Simulation summary

Sc2GaAl3N6 [P-1] by DFT-PBE → cell volume V (24 atoms) 235.6 Å³